Simulation summary

r2SCAN meta-GGA run on double perovskite Sr2CaIrO6 finished: lattice vibrational entropy at 50 K = 18 J/(mol K), lattice vibrational entropy at 100 K = 64 J/(mol K), lattice vibrational entropy at 200 K = 155 J/(mol K), lattice vibrational entropy at 298 K = 228 J/(mol K), lattice vibrational entropy at 600 K = 382 J/(mol K), lattice vibrational entropy at 1000 K = 505 J/(mol K)
r2SCAN meta-GGA run on monoclinic CaAgScS3 (space group P21/m, no. 11) finished: isochoric heat capacity C_V at T = 50 K = 37.8 J/(mol K), isochoric heat capacity C_V at T = 100 K = 86.4 J/(mol K), isochoric heat capacity C_V at T = 200 K = 127.2 J/(mol K), isochoric heat capacity C_V at T = 298 K = 138.6 J/(mol K), isochoric heat capacity C_V at T = 600 K = 147.0 J/(mol K), isochoric heat capacity C_V at T = 1000 K = 148.8 J/(mol K)
r²SCAN+rVV10 run on monoclinic La6As2P3S (space group C2/m, no. 12) finished: energy above the convex hull = 6 meV atom⁻¹, cohesive energy (E_coh) = 5.73 eV per atom, Fermi-level density of states = 0.20 per eV per atom, bare electronic specific heat coefficient γ = 5.6 mJ/(mol K²), density = 5.51 g/cm³
r2SCAN meta-GGA run on trigonal CoGe4 (space group P3121, no. 152) finished: energy above the convex hull = 141 meV atom⁻¹, cohesive energy (E_coh) = 3.95 eV per atom, Fermi-level density of states = 0.22 per eV per atom, bare electronic specific heat coefficient γ = 2.55 mJ/(mol K²), density = 7.19 g/cm³
DFT (PBEsol) run on NiGaSn (space group F-43m) finished: lowest optical-branch frequency at the BZ center (negative for an imaginary mode) = 151.9 cm^-1, mean linear thermal expansivity at 300 K = 14.46 ×10⁻⁶ K⁻¹, macroscopic Grüneisen parameter at 300 K = 1.924, C_p at 300 K = 73.95 J/(mol K), S_298.15 = 107.64 J/(mol K)
r2SCAN meta-GGA run on orthorhombic MgGaSb (space group Pnma, no. 62) finished: lattice vibrational entropy at 50 K = 24.6 J/(mol K), lattice vibrational entropy at 100 K = 57.6 J/(mol K), lattice vibrational entropy at 200 K = 102.3 J/(mol K), lattice vibrational entropy at 298 K = 130.8 J/(mol K), lattice vibrational entropy at 600 K = 182.1 J/(mol K), lattice vibrational entropy at 1000 K = 220.2 J/(mol K)
DFT (PBEsol) run on B2 PdCu (space group Pm-3m, no. 221) finished: mean linear thermal expansivity at 300 K = 12.01 ×10⁻⁶ K⁻¹, macroscopic Grüneisen parameter at 300 K = 2.165, C_p at 300 K = 49.30 J/(mol K), S_298.15 = 69.42 J/(mol K)
r2SCAN meta-GGA run on hexagonal Ba4OF6 (space group P63mc, no. 186) finished: lattice vibrational entropy at 50 K = 56 J/(mol K), lattice vibrational entropy at 100 K = 146 J/(mol K), lattice vibrational entropy at 200 K = 290 J/(mol K), lattice vibrational entropy at 298 K = 388 J/(mol K), lattice vibrational entropy at 600 K = 573 J/(mol K), lattice vibrational entropy at 1000 K = 712 J/(mol K)
r2SCAN meta-GGA run on trigonal Mo3Mn8Ru (space group P3m1, no. 156) finished: energy above the convex hull = 143 meV atom⁻¹, cohesive energy (E_coh) = 3.99 eV per atom, Fermi-level density of states = 0.87 per eV per atom, bare electronic specific heat coefficient γ = 24.6 mJ/(mol K²), density = 8.68 g/cm³
PBEsol+DMFT run on cubic Nb3CoC4 (space group Pm-3m, no. 221) finished: electronic specific-heat coefficient γ = 12.224 mJ/(mol K²)
r2SCAN meta-GGA run on orthorhombic Ti6Co5Ga (space group Immm, no. 71) finished: energy above the convex hull = 32 meV atom⁻¹, cohesive energy (E_coh) = 4.95 eV per atom, Fermi-level density of states = 0.71 per eV per atom, bare electronic specific heat coefficient γ = 20.2 mJ/(mol K²), density = 6.56 g/cm³
r²SCAN+rVV10 run on amorphous Zr0.76Ta0.24O2.12 (remark: a learned potential made the glass) finished: phonon entropy at 300 K = 2.29 k_B per atom, zero point energy E_ZP = 69.4 meV atom⁻¹